DFT results

[r2SCAN with HSE06 band edges] orthorhombic O7 P2 Zr1 (Pnnm), Sc atom occupying a Zr lattice site, in the growth that favours it most (remark: further charges may be stable; The perfect crystal gains by a distortion that a defect or a carrier set off in another calculation, so it is probably unstable at 0 K, and these numbers are for the undistorted form): energy of formation for net charge 0 with the electron chemical potential at the VBM = 1.53 eV, energy of formation for net charge -1 with the electron chemical potential at the VBM = 3.24 eV
[MACE-MPA-0+D3(BJ) (machine-learned potential)] NaAgIn2S2Te2 (C2): average volume per atom = 28.8 Å³/atom
[HSE] KTlCu2Br2Cl2 (C2): calculated band gap = 3.92 eV
[r²SCAN] tetragonal Ca1 Fe1 Mn1 P2 (I4̄m2), (0 0 1)-oriented surface, terminated by a half layer of Ca over P: on-site magnetic moment μ of the outermost Fe atoms = 2.45 μB, on-site magnetic moment μ of the outermost Mn atoms = 3.27 μB
[PBE0] corundum (Al₂O₃), La atom occupying an Al lattice site next to a native O interstitial: (2+/+) defect level above the top of the valence band = 0.82 eV, (+/0) defect level above the top of the valence band = 1.79 eV, (0/2−) defect level above the top of the valence band = 4.66 eV
[r2SCAN+rVV10] CsRbGd2Te4 (P-6m2): occupied Gd 4f band center relative to the valence band maximum = -5.02 eV, number of electrons in occupied 5s states per Te atom = 1.7, occupied Te 5s band center relative to the valence band maximum = -9.98 eV, number of electrons in occupied 5p states per Te atom = 4.8, occupied Te 5p band center relative to the valence band maximum = -1.50 eV
[r²SCAN] orthorhombic Ba3 O7 Ti2 (Fmm2), -2.25% uniaxial strain along [010], other dimensions held: total (electronic + ionic) dielectric constant = 35.1
[r2SCAN+U] barbosalite (Fe₃(PO₄)₂(OH)₂): calculated band gap = 1.30 eV
[WC] Li2SrPH (Cmcm): bulk modulus = 43 GPa
[HSE] cubic Ca3 Mo2 O12 Si3 (Ia3̄d): calculated minimum direct band gap = 3.44 eV
[PET-OMAD-S (machine-learned potential)] monoclinic I1 In2 Li1 Se3 (Cm): shear modulus (VRH average) = 10.78 GPa, VRH Young's modulus = 27.66 GPa, ν_VRH = 0.282, polycrystalline longitudinal sound velocity = 2.707 km/s, polycrystalline shear wave velocity = 1.490 km/s, Debye characteristic temperature from elastic data = 160.3 K
[r2SCAN with HSE06 band edges] monoclinic B4 Ba2 O11 Sc2 (C2/c), vacancy on the O sublattice, site 8f at 0.01 0.22 1.0 (remark: further charges may be stable): (2+/0) defect level above the top of the valence band = 3.52 eV, (2+/0) defect level below the bottom of the conduction band = 1.80 eV